First-principles data

When Y2CuGe3 (No. 25) is calculated with r²SCAN, the yttrium 4d occupation number per atom is 2.2, the occupied Y 4d band center relative to the Fermi level is -2.56 eV, the copper 3d occupation number per atom is 9.7, the occupied Cu 3d band center relative to the Fermi level is -3.79 eV, the germanium 4s occupation number per atom is 1.3 and the occupied Ge 4s band center relative to the Fermi level is -9.50 eV.